First-principles data

Q: What does DFT (r2SCAN) give for Mg3SbN (R-3m)?
A: The unit cell volume (hexagonal axes, Z = 12) is 1022 Å³ and the volume per atom is 17.04 Å³.

Q: What does DFT (r2SCAN) give for Na2CdSiO4 (I-42m)?
A: The unit cell volume is 216.0 Å³, the number of atoms in the cell is 16 and the volume per atom is 13.50 Å³.

Task: estimate the DFT (PBEsol) result for Mn2Ru3Zn (P-3m1).
Answer: cell volume 153.5 Å³, number of atoms in the cell 12 and volume per atom 12.79 Å³

Q: What does vdW-DF-cx give for antifluorite Mg2C?
A: The unit cell volume is 167.2 Å³ and the number of atoms in the cell is 12.

Task: estimate the DFT (PBEsol) result for monoclinic HfO2.
Answer: unit-cell volume 135.4 Å³ and number of atoms in the cell 12

Q: What does r²SCAN+U give for Sr8CoMn7Se8O48 (P312)?
A: The unit-cell volume is 902.2 Å³ and the number of formula units Z is 1.

Q: What does r²SCAN+rVV10 give for C4H6ON2S2 (P-1)?
A: The unit cell volume is 334.5 Å³, the number of atoms in the cell is 30 and the volume per atom is 11.15 Å³.

Task: estimate the HSE06+D3 result for Fe2PdS4 (P21/c).
Answer: volume of the conventional unit cell (Z = 2) 264.6 Å³